| formula | symmetry | theory | result |
|---|---|---|---|
| wurtzite InSb | P63mc | GGA-PBEsol | unit cell volume 137.0 Å³; number of formula units Z 2; volume per atom 34.24 Å³ |
| Hf3Ru2Cu | P4/mmm | r²SCAN | conventional cell volume 101.0 Å³; number of atoms in the cell 6; volume per atom 16.83 Å³ |
| BaZn2Sb2 | Pnma | GGA-PBE | cell volume V 569.8 Å³; number of formula units Z 4 |
| Sc2Cu2Zn | Immm | r²SCAN | unit cell volume (Z = 2) 166.8 Å³; volume per atom 16.68 Å³ |
| AgI | Fm-3m | LDA | volume of the unit cell 206.8 Å³; number of atoms in the cell 8 |
| Ni2GeSi | Pmc2_1 | PET-MAD-S 1.6 (machine-learned potential) | unit cell volume 101.0 Å³; number of formula units Z 2 |
| BaCu2In | R-3m | r²SCAN | volume of the conventional unit cell (hexagonal axes, 12 atoms) 301.8 Å³ |
| Fe4C2AsCl | P-6m2 | GGA-PBEsol | cell volume V 85.74 Å³; number of atoms in the cell 8; volume per atom 10.72 Å³ |
| Sn6B3O9Br2Cl | R3 | GGA-PBEsol | unit cell volume (hexagonal axes) 1166 Å³; number of formula units Z 3; volume per atom 18.51 Å³ |
| Cs6Te2SeS | P3 | r2SCAN+SOC | unit cell volume 478.4 Å³; number of formula units Z 1; volume per atom 47.84 Å³ |
| alpha-quartz GeO2 | P3_121 | r2SCAN+rVV10 | conventional cell volume 118.6 Å³; number of atoms in the cell 9 |
| ThC7 | C2/m | r2SCAN+rVV10 | cell volume V 342.4 Å³; number of formula units Z 4 |
| SnNb2O6 | R3 | r²SCAN | cell volume V (hexagonal axes, Z = 9) 1127 Å³; volume per atom 13.91 Å³ |
| YBiO3 | R-3 | MS1 | cell volume (hexagonal axes) 470.7 Å³; number of formula units Z 6; volume per atom 15.69 Å³ |
| Ba2ZrTiO6 | P4/mmm | LDA | cell volume V (10 atoms) 133.4 Å³; volume per atom 13.34 Å³ |
| Hf4Ta4GaSi3 | P2 | r²SCAN | volume of the unit cell (Z = 1) 208.1 Å³; volume per atom 17.34 Å³ |
| Li4Cu3Mn5O16 | Cm | r²SCAN | unit-cell volume (Z = 2) 521.9 Å³; volume per atom 9.320 Å³ |
| Mn3Ag2Cu5 | P4/mmm | MACE-MPA-0 (machine-learned potential) | cell volume V 140.2 Å³; number of atoms in the cell 10 |
| Be5Zn | F-43m | LDA | cell volume 206.8 Å³; number of formula units Z 4 |
| InAl2GaAs2Sb2 | Pm | r²SCAN | conventional cell volume 218.4 Å³; number of formula units Z 1; volume per atom 27.30 Å³ |
| Na2Ga2Se3Te | C2 | PET-OMat-S (machine-learned potential) | unit-cell volume (16 atoms) 469.3 Å³ |
| Mg2GaSbN4 | Pmc2_1 | r²SCAN | cell volume (16 atoms) 207.0 Å³ |
| MnNiCl4 | Cmmm | PW91 | unit cell volume 242.8 Å³; number of formula units Z 2 |
| Cs2AgPbBr5Cl | I4mm | r²SCAN | unit cell volume 699.2 Å³; number of atoms in the cell 20 |